## PdCu2Ag (P4/mmm)
PBEsol results
cell volume V (Z = 1): 53.98 Å³

## Ba4TiSn3O12 (Im-3m)
PBE results
cell volume V (40 atoms): 571.7 Å³
volume per atom: 14.29 Å³

## CuFeSe2 (P-42m)
PBE0 results
cell volume V: 182.5 Å³
number of formula units Z: 2

## MgBe2S3 (Cc)
PBEsol results
cell volume V: 398.9 Å³
number of formula units Z: 4

## Ti4Ta2NbMoC8 (Pm)
PBEsol results
cell volume V: 165.8 Å³
number of formula units Z: 1
volume per atom: 10.36 Å³

## MgCd3Zn2Se6 (P3m1)
PBEsol results
cell volume V (Z = 1): 310.0 Å³

## barite-type lead(II) sulfate
BEEF-vdW results
cell volume V: 341.5 Å³
number of formula units Z: 4

## BaRuAs2 (R-3m)
optB88-vdW results
cell volume V (hexagonal axes): 275.4 Å³
number of formula units Z: 3

## δ-Pd2Al3
SCAN results
cell volume V (5 atoms): 77.93 Å³

## Sn2TeSe (P4/mmm)
optB88-vdW results
cell volume V: 122.0 Å³
number of formula units Z: 1

## delta-NaAsSe2
B3LYP results
cell volume V (Z = 16): 1885 Å³
volume per atom: 29.46 Å³

## Sn3S2Se2Te2 (P3m1)
r2SCAN+rVV10+SOC results
cell volume V: 244.8 Å³
number of formula units Z: 1

## Na2Se (P63/mmc)
HSE06+D3 results
cell volume V: 146.5 Å³
number of atoms in the cell: 6

## NaPS3 (Immm)
r2SCAN+SOC results
cell volume V (Z = 4): 496.8 Å³
volume per atom: 24.84 Å³

## Na2Ba2B10O17(OH)2 (C2)
r2SCAN results
cell volume V (70 atoms): 712.6 Å³
volume per atom: 10.18 Å³

## Bi4Te3Se3 (R-3m)
r2SCAN+rVV10 results
cell volume V (hexagonal axes): 2102 Å³
number of formula units Z: 6

## CuAl7 (Cmmm)
PBEsol results
cell volume V (Z = 2): 247.1 Å³
volume per atom: 15.45 Å³

## V2P (P-62m)
r2SCAN results
cell volume V: 112.1 Å³
number of formula units Z: 3

## CaMn2P2 (P-3m1)
PET-OMat-S (machine-learned potential) results
cell volume V: 85.00 Å³
number of formula units Z: 1

## Ta2NbSe3 (R32)
r2SCAN results
cell volume V (hexagonal axes): 318.0 Å³
number of atoms in the cell: 18

## kesterite Ag2ZnSiSe4
HSE06+D3 results
cell volume V (Z = 2): 371.5 Å³
volume per atom: 23.22 Å³

## BaIrGe3 (Fmm2)
HSE06 results
cell volume V (20 atoms): 421.8 Å³

## Hf4MoGa (P4/mcc)
SevenNet-0 (machine-learned potential) results
cell volume V: 248.1 Å³
number of atoms in the cell: 12

## TiSi5C5Sn (Pm)
PBEsol results
cell volume V (Z = 1): 161.9 Å³
volume per atom: 13.49 Å³